formula	space group	method	result
Ag4Au5Ga	P-1	DFT-r2SCAN	elastic stiffness constant C44 22.0 GPa; elastic stiffness constant C55 20.2 GPa; elastic stiffness constant C66 14.1 GPa; elastic stiffness constant C14 7.0 GPa; elastic stiffness constant C15 7.9 GPa; elastic stiffness constant C16 -4.7 GPa
Ca8IrIn2	C2/m	DFT-r2SCAN	elastic stiffness constant C11 43.5 GPa; elastic stiffness constant C12 17.2 GPa; elastic stiffness constant C13 22.8 GPa; elastic stiffness constant C22 60.3 GPa; elastic stiffness constant C23 20.7 GPa; elastic stiffness constant C33 47.5 GPa
Hf4AuIn	P4/mmm	DFT-r2SCAN	elastic stiffness constant C11 214 GPa; elastic stiffness constant C12 39.7 GPa; elastic stiffness constant C13 96.4 GPa; elastic stiffness constant C33 157 GPa; elastic stiffness constant C44 80.9 GPa; elastic stiffness constant C66 42.2 GPa
C8H17BrN2	P21	r2SCAN+rVV10	elastic stiffness constant C11 20.6 GPa; elastic stiffness constant C12 10.5 GPa; elastic stiffness constant C13 9.8 GPa; elastic stiffness constant C22 20.1 GPa; elastic stiffness constant C23 11.7 GPa; elastic stiffness constant C33 15.0 GPa
Mg3MoN4	C2/m	DFT-r2SCAN	elastic stiffness constant C11 118 GPa; elastic stiffness constant C12 69.1 GPa; elastic stiffness constant C13 83.4 GPa; elastic stiffness constant C22 220 GPa; elastic stiffness constant C23 129 GPa; elastic stiffness constant C33 225 GPa
Pd2AuZn9	P4/mmm	DFT-r2SCAN	elastic stiffness constant C11 153 GPa; elastic stiffness constant C12 102 GPa; elastic stiffness constant C13 122 GPa; elastic stiffness constant C33 143 GPa; elastic stiffness constant C44 63.2 GPa; elastic stiffness constant C66 55.2 GPa
C18H16CdN14O2	P-1	r2SCAN+rVV10	elastic stiffness constant C45 8.2 GPa; elastic stiffness constant C46 3.8 GPa; elastic stiffness constant C56 1.0 GPa
ordered Sr0.5Ca0.5AgP	P-3m1	DFT-r2SCAN	elastic stiffness constant C11 149 GPa; elastic stiffness constant C12 57.9 GPa; elastic stiffness constant C13 30.0 GPa; elastic stiffness constant C33 83.4 GPa; elastic stiffness constant C44 33.2 GPa; elastic stiffness constant C14 5.6 GPa